DFT results

intermetallic DyNiAl [#189] by r2SCAN, harmonic → vibrational entropy at 298 K by r2SCAN 103.2 J/(mol K), highest phonon at Γ without the LO shift by r2SCAN 302 cm⁻¹, most imaginary phonon (negative, or 0 if there is none) by r2SCAN 0 cm⁻¹, lowest optical phonon at Γ (negative if imaginary) by r2SCAN 93 cm⁻¹, mean phonon frequency by r2SCAN 164 cm⁻¹, zero-point energy by r2SCAN 30.6 meV per atom
B5N3P2 [#44] by PBEsol → lowest optical phonon at the zone centre (negative if imaginary) 271.6 cm⁻¹, mean linear thermal expansion coefficient at 300 K 2.874 10⁻⁶/K, mean Grüneisen parameter at 300 K 0.856, heat capacity at constant pressure at 300 K 119.0 J/(mol K), entropy at 298.15 K 67.43 J/(mol K)
cubic perovskite BaMoO3, -1% uniaxial strain along [001] by PBEsol+DMFT → electronic heat capacity coefficient γ 8.225 mJ/(mol K²)
barium copper iron fluoride (BaCuFeF7) [#9] by r2SCAN+U → vibrational entropy (50 K) 24 J/(mol K), vibrational entropy (100 K) 80 J/(mol K), vibrational entropy (200 K) 185 J/(mol K), vibrational entropy (298 K) 265 J/(mol K), vibrational entropy (600 K) 426 J/(mol K), vibrational entropy (1000 K) 550 J/(mol K)